Calculated properties

At the r2SCAN+U level, orthorhombic CCoO₃ in Pnma shows a valence-band separation Ev1 − Ev2 within the VBM spin channel of 0.00 eV.
At the r2SCAN level, monoclinic Ag₃F₆I₂Ru in C2/m shows a valence-band separation Ev1 − Ev2 within the VBM spin channel of 0.08 eV.